Computed values

Crystal, Symmetry, Functional, Remark, ΔH_f [eV per atom], experiment
K₂TiN₂, P3̄m1, PET-MAD-S 1.6 (machine-learned potential), -, -0.52, -
Ca2CdCuO4, Cmmm, PBEsol, -, -1.82, -
zinc diarsenide, P2₁/c, r2SCAN, -, -0.22, "formation enthalpy -41.8 kJ/mol (single crystal, 298.15 K)"
TaFe₃, R3m, r2SCAN, -, -0.06, -
VIrNiSi₃, R3m, RPA@r2SCAN, -, -0.39, -
C14 HfFe₂, -, r2SCAN, -, -0.24, -
PbInTiI₆, P1, r2SCAN+U+rVV10, -, -0.72, -
Ba4SrAl6, P-6m2, r2SCAN, -, -0.27, -
CaMgSF₂, P4mm, PBEsol, -, -2.93, -
caesium hexachloromolybdate(IV), Fm3̄m, r2SCAN+U+rVV10, -, -1.76, "formation enthalpy -1512 kJ/mol (single crystal, 298 K)"
La₂GaN₃, Cmc2₁, r2SCAN, -, -1.17, -
In3I2Cl, I4/mmm, r2SCAN+rVV10, -, -0.59, -
Nb2PtPd, P4/mmm, optB88-vdW, -, -0.49, -
α-BiB3O6, C2, RPBE, it relaxed far from the starting structure, -2.02, -
ordered BaZr₀.₅Ti₀.₅O₃, Fm3̄m, LDA, doubtful: it includes the strain energy of another functional's geometry, -3.64, -
Cs₂KPuBr₆, Fm3̄m, r2SCAN+U, -, -2.04, -
Rb₂AgBi, Cmcm, PBEsol, -, -0.29, -
Cs₂InSb, Amm2, RPA@r2SCAN, -, -0.43, -
NbRh, Pmma, optB88-vdW, doubtful: it includes the strain energy of another functional's geometry, -0.40, -
Sm2Ti2O5S2, I4/mmm, revTPSS, -, -2.96, -
RuCo₄, I4/m, r2SCAN, doubtful: it includes the strain energy of another functional's geometry, 0.15, -
C3A, I4/mmm, HSE06, -, -3.06, Ca3Al2O6 (Pa-3): formation enthalpy -3587.8 kJ/mol (298.15 K)
BaTi(PO4)2, C2/m, r2SCAN+U, -, -3.04, -
Ag₂WBr₆, R3̄, r2SCAN+rVV10, "doubtful: a missing or small moment may come from starting with too little spin, or none", -0.60, -